Simulation summary

PET-OMAD-S (machine-learned potential) predicts that YCo2Si2 (I4/mmm) (remark: without LO-TO splitting) has a maximum zone-center phonon frequency (no LO-TO splitting) of 415 cm-1.
r2SCAN predicts that In3Na2Tl (R-3m) has a net magnetic moment μ of 0.00 μB per atom.